Compound	Symmetry	Method	Result
Sc2CH2	P-3m1	LDA	volume of the unit cell 50.95 Å³; number of atoms in the cell 5
rock-salt TiC	-	PET-OMATPES (a learned potential that was trained on r2SCAN), at its own relaxed structure and not DFT's	cell volume 81.28 Å³; number of atoms in the cell 8; volume per atom 10.16 Å³
LiMg$_{2}$Ir$_{3}$Ni$_{3}$Ga$_{3}$	Imm2	GGA-PBEsol	unit-cell volume (24 atoms) 308.9 Å³
WNi2Cu	P4/mmm	r²SCAN	cell volume V (4 atoms) 48.22 Å³
MgTa$_{2}$Pt$_{4}$Zn	R-3m	GGA-PBEsol	volume of the conventional unit cell (hexagonal axes) 378.8 Å³; number of formula units Z 3; volume per atom 15.78 Å³
B1 MgS	-	r2SCAN+rVV10	cell volume V 139.2 Å³; number of atoms in the cell 8
LaTaO$_{4}$	P-4m2	GGA-PBEsol	conventional cell volume (6 atoms) 73.79 Å³
Ba$_{2}$ZnF$_{6}$	I4/mmm	HSE	conventional cell volume 277.2 Å³; number of atoms in the cell 18
GeF$_{3}$	R-3	r²SCAN	volume of the conventional unit cell (hexagonal axes) 325.9 Å³; number of formula units Z 6
AlTaO4	P3121	r2SCAN+rVV10	cell volume V (18 atoms) 298.6 Å³
LiMg2TcN4	Pmn21	r²SCAN	unit cell volume 200.0 Å³; number of formula units Z 2; volume per atom 12.50 Å³
ZrSI	Cmcm	r2SCAN+rVV10	unit cell volume 361.1 Å³; number of atoms in the cell 12
AgAu	Pmma	GGA-PBEsol	cell volume 67.28 Å³; number of formula units Z 2; volume per atom 16.82 Å³
InTlH$_{6}$	Fm-3m	LDA	volume of the unit cell 455.4 Å³; number of formula units Z 4
Y$_{2}$HfN$_{3}$	C2/m	SCAN+rVV10	volume of the conventional unit cell (Z = 2) 159.0 Å³
FrCu$_{2}$Cl$_{3}$	Cmcm	r2SCAN+rVV10	unit cell volume 604.3 Å³; number of atoms in the cell 24; volume per atom 25.18 Å³
RbAgCl$_{2}$	P4/nmm	PET-OMat-S (machine-learned potential)	cell volume (8 atoms) 249.7 Å³
Ni$_{6}$In$_{2}$N	Fm-3m	r²SCAN	volume of the unit cell (36 atoms) 428.7 Å³; volume per atom 11.91 Å³
La$_{3}$AuGa$_{5}$	P-62m	r²SCAN	unit-cell volume (Z = 1) 209.4 Å³
Ru$_{2}$SiGe	P-3m1	optPBE-vdW	volume of the conventional unit cell (12 atoms) 162.4 Å³
Mg$_{3}$Ni$_{2}$Mn$_{3}$O$_{8}$	C222	r2SCAN+U	unit cell volume (Z = 2) 316.5 Å³
YPdZnGe$_{2}$	I-4m2	r²SCAN	cell volume V 179.7 Å³; number of atoms in the cell 10; volume per atom 17.97 Å³
Li3PS4	I-42m	LDA	unit-cell volume 292.5 Å³; number of atoms in the cell 16; volume per atom 18.28 Å³
ZrPdNiSn	F-43m	r2SCAN+rVV10	unit cell volume (16 atoms) 265.0 Å³; volume per atom 16.56 Å³